According to HSE06, Sr5Bi2O2 (No. 12) has a cell volume V of 540.4 Å³ and a number of formula units Z of 2.
According to PBEsol, La3GaO (No. 221) has a cell volume V of 120.6 Å³ and a number of atoms in the cell of 5.
According to PBEsol, Rb2Au2Zr2PN3 (No. 42) has a cell volume V of 997.8 Å³ and a number of formula units Z of 4.
At the MACE-MPA-0 (machine-learned potential) level, Ba4P2O (No. 64) shows a cell volume V (28 atoms) of 905.7 Å³.
At the PBEsol level, FeMnSSe (No. 160) shows a cell volume V (hexagonal axes, Z = 3) of 172.5 Å³.
According to GFN1-xTB (tight binding), C2Ge3Si3 (No. 8) has a cell volume V of 270.7 Å³, a number of formula units Z of 2 and a volume per atom of 16.92 Å³.
According to r²SCAN+rVV10, CaCdIn10 (P6/mmm) has a cell volume V (Z = 1) of 338.8 Å³.
At the r²SCAN+rVV10 level, WZr2S3Se3 (No. 156) shows a cell volume V (Z = 1) of 201.7 Å³ and a volume per atom of 22.41 Å³.
According to PBEsol, MnNiGe (No. 216) has a cell volume V of 165.0 Å³, a number of formula units Z of 4 and a volume per atom of 13.75 Å³.
According to r2SCAN, LiHgBO3 (No. 174) has a cell volume V of 202.1 Å³, a number of atoms in the cell of 18 and a volume per atom of 11.23 Å³.
According to LDA, In2GaAlSb4 (No. 38) has a cell volume V of 493.2 Å³ and a number of formula units Z of 2.
According to r2SCAN, PdAgZnAl (F-43m) has a cell volume V of 237.1 Å³ and a number of atoms in the cell of 16.
According to PET-OMAD-S (machine-learned potential), Cs3La3Te5S (Cm) has a cell volume V (24 atoms) of 964.5 Å³.
At the r²SCAN+D4 level, BiAuO3 (No. 2) shows a cell volume V (Z = 2) of 151.1 Å³.
According to r2SCAN, Ta3CdP2S2 (No. 166) has a cell volume V (hexagonal axes, 24 atoms) of 438.0 Å³.
According to PET-OMAD-S (machine-learned potential), ordered ZnS0.5Te0.5 (No. 122) has a cell volume V of 371.2 Å³ and a number of atoms in the cell of 16.
According to r2SCAN, CuAg7 (No. 123) has a cell volume V of 132.5 Å³ and a number of formula units Z of 1.
According to r2SCAN, PtBeSi (Pnma) has a cell volume V (12 atoms) of 151.3 Å³.
At the PBE level, In3As2Sb (No. 156) shows a cell volume V of 191.3 Å³, a number of atoms in the cell of 6 and a volume per atom of 31.89 Å³.
At the rev-vdW-DF2 level, Ga2B2N3As (Pmm2) shows a cell volume V of 112.8 Å³, a number of formula units Z of 1 and a volume per atom of 14.10 Å³.
According to AM05, RbBaBi (No. 194) has a cell volume V (6 atoms) of 249.4 Å³.
At the N12-SX level, Sn4AsSbBr2 (P2/m) shows a cell volume V of 243.0 Å³, a number of formula units Z of 1 and a volume per atom of 30.37 Å³.
At the MACE-MPA-0 (machine-learned potential) level, RuCoSi4 (R-3m) shows a cell volume V (hexagonal axes, Z = 3) of 252.7 Å³.
According to EAM (force field), Ni2Cu5 (No. 12) has a cell volume V (Z = 2) of 162.0 Å³ and a volume per atom of 11.57 Å³.
According to PBE, Co2PdSi6 (No. 71) has a cell volume V (18 atoms) of 249.8 Å³ and a volume per atom of 13.88 Å³.
At the PET-OMat-S (machine-learned potential) level, YBi2Pb (No. 123) shows a cell volume V (4 atoms) of 121.4 Å³.
At the r2SCAN level, ScRhCuAu (Pmmm) shows a cell volume V (4 atoms) of 60.89 Å³ and a volume per atom of 15.22 Å³.
According to r²SCAN+rVV10, Sc(OH)2Br (Cc) has a cell volume V of 330.2 Å³ and a number of formula units Z of 4.
At the PBEsol+D3(BJ) level, antifluorite K2Se shows a cell volume V (12 atoms) of 417.3 Å³ and a volume per atom of 34.78 Å³.
At the MACE-MPA-0+D3(BJ) (machine-learned potential) level, BaMg2N2O8 (No. 147) shows a cell volume V (13 atoms) of 181.2 Å³.
At the r2SCAN level, KRbLi2Cd2O4 (Cm) shows a cell volume V of 300.7 Å³ and a number of atoms in the cell of 20.
According to PET-OMat-S (machine-learned potential), ZrTiN (No. 31) has a cell volume V (6 atoms) of 86.04 Å³.